Simulation summary

Task: estimate the r²SCAN+rVV10 result for spinel cadmium gallate (Fd-3m).
Answer: unit cell volume 633.8 Å³, number of atoms in the cell 56 and volume per atom 11.32 Å³

Q: What does GGA-PBE give for CeAgSi2 (Cmcm)?
A: The unit cell volume (16 atoms) is 311.2 Å³ and the volume per atom is 19.45 Å³.